| Compound | Symmetry | Method | Result |
|---|---|---|---|
| HfRuGa2 | P21/m, #11 | DFT (r2SCAN) | interband contribution to ε2 at 3 eV 16; interband contribution to ε2 at 5 eV 11 |
| YPd2Al | R-3m, #166 | DFT (r2SCAN) | interband contribution to ε2 at 3 eV 7.6; interband contribution to ε2 at 5 eV 6.4 |
| Li6Ir2Ge | R-3m, #166 | DFT (r2SCAN) | interband contribution to ε2 at 0.5 eV 15; interband contribution to ε2 at 0.75 eV 10; interband contribution to ε2 at 1 eV 9.0; interband contribution to ε2 at 1.25 eV 15; interband contribution to ε2 at 1.5 eV 18; interband contribution to ε2 at 2 eV 19 |
| Sr4Rh | Cmce | r2SCAN+rVV10 | interband contribution to ε2 at 3 eV 4.8; interband contribution to ε2 at 5 eV 1.7 |
| SrYAu | P4/nmm, #129 | DFT (r2SCAN) | interband contribution to ε2 at 3 eV 6.5; interband contribution to ε2 at 5 eV 5.4 |
| CaAu2Ge2 | I4/mmm, #139 | DFT (r2SCAN) | interband contribution to ε2 at 0.5 eV 48; interband contribution to ε2 at 0.75 eV 32; interband contribution to ε2 at 1 eV 21; interband contribution to ε2 at 1.25 eV 14; interband contribution to ε2 at 1.5 eV 10; interband contribution to ε2 at 2 eV 5.5 |
| La8AgZn2 | C2/m, #12 | DFT (r2SCAN) | interband contribution to ε2 at 3 eV 8.2; interband contribution to ε2 at 5 eV 4.1 |
| Ni2PtSb6 | P-31m | DFT (r2SCAN) | interband contribution to ε2 at 3 eV 17; interband contribution to ε2 at 5 eV 7.0 |
| YScNi2Al4 | Amm2, #38 | DFT (r2SCAN) | interband contribution to ε2 at 0.5 eV 36; interband contribution to ε2 at 0.75 eV 26; interband contribution to ε2 at 1 eV 17; interband contribution to ε2 at 1.25 eV 36; interband contribution to ε2 at 1.5 eV 28; interband contribution to ε2 at 2 eV 18 |
| LaTiRh | P4/nmm, #129 | DFT (r2SCAN) | interband contribution to ε2 at 3 eV 15; interband contribution to ε2 at 5 eV 8.7 |
| NbWAl6 | P4/mmm, #123 | DFT (r2SCAN) | interband contribution to ε2 at 3 eV 27; interband contribution to ε2 at 5 eV 14 |
| LaMgZn2 | Fm-3m | DFT (r2SCAN) | interband contribution to ε2 at 0.5 eV 1.7; interband contribution to ε2 at 0.75 eV 9.2; interband contribution to ε2 at 1 eV 21; interband contribution to ε2 at 1.25 eV 29; interband contribution to ε2 at 1.5 eV 36; interband contribution to ε2 at 2 eV 20 |
| Ti3Ni5P4 | Pm, #6 | DFT (r2SCAN) | interband contribution to ε2 at 0.5 eV 63; interband contribution to ε2 at 0.75 eV 44; interband contribution to ε2 at 1 eV 33; interband contribution to ε2 at 1.25 eV 27; interband contribution to ε2 at 1.5 eV 24; interband contribution to ε2 at 2 eV 20 |
| CrAg8 | I4/mmm, #139 | DFT (r2SCAN) | interband contribution to ε2 at 3 eV 2.6; interband contribution to ε2 at 5 eV 4.6 |
| VMoCo6 | P-6m2, #187 | DFT (r2SCAN) | interband contribution to ε2 at 3 eV 28; interband contribution to ε2 at 5 eV 7.5 |
| YPt2In2 | P4/nmm, #129 | DFT (r2SCAN) | interband contribution to ε2 at 3 eV 10; interband contribution to ε2 at 5 eV 7.2 |
| Pd4SnSb | C2/m, #12 | DFT (r2SCAN) | interband contribution to ε2 at 0.5 eV 83; interband contribution to ε2 at 0.75 eV 38; interband contribution to ε2 at 1 eV 24; interband contribution to ε2 at 1.25 eV 18; interband contribution to ε2 at 1.5 eV 16; interband contribution to ε2 at 2 eV 15 |
| HfZr2Al | P4/mmm | DFT (r2SCAN) | interband contribution to ε2 at 3 eV 18; interband contribution to ε2 at 5 eV 11 |
| La4RhPt2 | C2/m | DFT (r2SCAN) | interband contribution to ε2 at 0.5 eV 46; interband contribution to ε2 at 0.75 eV 32; interband contribution to ε2 at 1 eV 26; interband contribution to ε2 at 1.25 eV 24; interband contribution to ε2 at 1.5 eV 21; interband contribution to ε2 at 2 eV 14 |
| Ta2Ru3Ga | P4/mmm, #123 | DFT (r2SCAN) | interband contribution to ε2 at 0.5 eV 31; interband contribution to ε2 at 0.75 eV 22; interband contribution to ε2 at 1 eV 18; interband contribution to ε2 at 1.25 eV 21; interband contribution to ε2 at 1.5 eV 21; interband contribution to ε2 at 2 eV 21 |
| SrLa2Zn9 | R-3m, #166 | DFT (r2SCAN) | interband contribution to ε2 at 0.5 eV 113; interband contribution to ε2 at 0.75 eV 65; interband contribution to ε2 at 1 eV 49; interband contribution to ε2 at 1.25 eV 36; interband contribution to ε2 at 1.5 eV 25; interband contribution to ε2 at 2 eV 20 |
| YZr2Sn | Cmcm, #63 | DFT (r2SCAN) | interband contribution to ε2 at 0.5 eV 49; interband contribution to ε2 at 0.75 eV 45; interband contribution to ε2 at 1 eV 32; interband contribution to ε2 at 1.25 eV 32; interband contribution to ε2 at 1.5 eV 26; interband contribution to ε2 at 2 eV 20 |
| In8Bi | I4/mmm | DFT (r2SCAN) | interband contribution to ε2 at 0.5 eV 130; interband contribution to ε2 at 0.75 eV 75; interband contribution to ε2 at 1 eV 65; interband contribution to ε2 at 1.25 eV 40; interband contribution to ε2 at 1.5 eV 33; interband contribution to ε2 at 2 eV 19 |
| MgHf5Ru6 | Immm, #71 | DFT (r2SCAN) | interband contribution to ε2 at 3 eV 17; interband contribution to ε2 at 5 eV 14 |
| MgNiGa | Imma, #74 | DFT (r2SCAN) | interband contribution to ε2 at 0.5 eV 66; interband contribution to ε2 at 0.75 eV 56; interband contribution to ε2 at 1 eV 32; interband contribution to ε2 at 1.25 eV 23; interband contribution to ε2 at 1.5 eV 23; interband contribution to ε2 at 2 eV 16 |
| YAgO | P4/nmm, #129 | DFT (r2SCAN) | interband contribution to ε2 at 0.5 eV 20; interband contribution to ε2 at 0.75 eV 35; interband contribution to ε2 at 1 eV 62; interband contribution to ε2 at 1.25 eV 20; interband contribution to ε2 at 1.5 eV 9.5; interband contribution to ε2 at 2 eV 7.1 |
| PdSeS | C2/m, #12 | DFT (r2SCAN) | interband contribution to ε2 at 3 eV 13; interband contribution to ε2 at 5 eV 5.0 |
| LaCo3Si2 | Imma, #74 | DFT (r2SCAN) | interband contribution to ε2 at 0.5 eV 37; interband contribution to ε2 at 0.75 eV 52; interband contribution to ε2 at 1 eV 33; interband contribution to ε2 at 1.25 eV 30; interband contribution to ε2 at 1.5 eV 26; interband contribution to ε2 at 2 eV 19 |
| Ba2Pt6InAl | R-3m, #166 | DFT (r2SCAN) | interband contribution to ε2 at 3 eV 12; interband contribution to ε2 at 5 eV 5.1 |
| PdAu6In2 | C2/m, #12 | DFT (r2SCAN) | interband contribution to ε2 at 0.5 eV 98; interband contribution to ε2 at 0.75 eV 36; interband contribution to ε2 at 1 eV 22; interband contribution to ε2 at 1.25 eV 20; interband contribution to ε2 at 1.5 eV 13; interband contribution to ε2 at 2 eV 9.9 |
| La2MgSb2 | P4/mbm, #127 | r2SCAN+rVV10 | interband contribution to ε2 at 0.5 eV 22; interband contribution to ε2 at 0.75 eV 8.2; interband contribution to ε2 at 1 eV 8.2; interband contribution to ε2 at 1.25 eV 17; interband contribution to ε2 at 1.5 eV 21; interband contribution to ε2 at 2 eV 18 |
| LiIr | P-6m2, #187 | DFT (r2SCAN) | interband contribution to ε2 at 3 eV 12; interband contribution to ε2 at 5 eV 5.5 |